DFT results

- lithium orthophosphate (I-42m): SevenNet-0 (machine-learned potential) unit-cell volume 161.0 Å³, number of atoms in the cell 16
- Ba<sub>2</sub>CaTi<sub>3</sub>F<sub>18</sub> (Immm): PBEsol unit-cell volume (48 atoms) 971.4 Å³